At the HISS+SOC level, BiInLi2Te4 (P2/m) shows a cell volume (Z = 1) of 225.5 Å³.

According to r2SCAN+U+rVV10, Cl2CuF2Tl2 (Cmce) has a cell volume (28 atoms) of 591.4 Å³.